Computed values

* Mo3ZnGa2B3 (space group Cmcm): DFT-r2SCAN bulk modulus 220 GPa
* MgNbN2 (space group R-3m), (10-14) surface: RPBE adsorption energy of H by RPBE 0.18 eV